Calculations on Fe2Mo3O12 (R32) with r²SCAN+U yield a unit cell volume (hexagonal axes, 51 atoms) of 856.8 Å³. With optB88-vdW, we obtain for tetragonal MgIn2Se4 (I422) a unit-cell volume of 384.6 Å³ and a number of formula units Z of 2. Calculations on Li2Cu2Mg2PH4Br9 (P1) with DFT (r2SCAN) yield a volume of the conventional unit cell (20 atoms) of 473.2 Å³. Calculations on rhombohedral ordered In1.5Ga0.5O3 (R3) with DFT (r2SCAN) yield a unit cell volume (hexagonal axes) of 356.7 Å³ and a number of atoms in the cell of 30. With DFT (r2SCAN), we obtain for monoclinic InHf6N3 (P2_1/m) a cell volume V (Z = 2) of 319.4 Å³. Calculations on tetragonal CsW4Ni20Cu4Te4 (P4/mmm) with r²SCAN+rVV10 yield a cell volume V (Z = 1) of 510.2 Å³ and a volume per atom of 15.46 Å³. With hybrid DFT (HSE06), we obtain for triclinic BaV2O2F8 (P-1) a cell volume (39 atoms) of 822.9 Å³. With hybrid DFT (HSE06), we obtain for cubic CrCu7 (Fm-3m) a conventional cell volume (32 atoms) of 402.6 Å³ and a volume per atom of 12.58 Å³. With DFT (r2SCAN), we obtain for Sc3Ag (I4/mcm) a unit-cell volume of 354.1 Å³, a number of atoms in the cell of 16 and a volume per atom of 22.13 Å³. Calculations on orthorhombic Lu2BiO4Br (Amm2) with r²SCANh yield a cell volume (16 atoms) of 276.2 Å³. Calculations on tetragonal NbFe4Ni15 (P4/mmm) with DFT (r2SCAN) yield a unit-cell volume of 222.2 Å³ and a number of formula units Z of 1. Calculations on LaLuN2 (P4/mmm) with DFT (PBE) yield a volume of the conventional unit cell of 64.71 Å³ and a number of atoms in the cell of 4. Calculations on Cs3RbPd2Se4 (C2) with DFT (PBEsol) yield a volume of the conventional unit cell of 611.2 Å³, a number of formula units Z of 2 and a volume per atom of 30.56 Å³. With r²SCAN+rVV10, we obtain for monoclinic (N2H5)2(C6O4Cl2) (P2_1/c) a unit cell volume of 475.3 Å³, a number of atoms in the cell of 52 and a volume per atom of 9.140 Å³. With DFT (r2SCAN), we obtain for rhombohedral Pb3ZnSnTe5 (R3m) a unit cell volume (hexagonal axes) of 957.8 Å³ and a number of formula units Z of 3. With vdW-DF-cx, we obtain for inverse spinel MgFe2O4 (Imma) a volume of the conventional unit cell of 287.8 Å³ and a number of formula units Z of 4.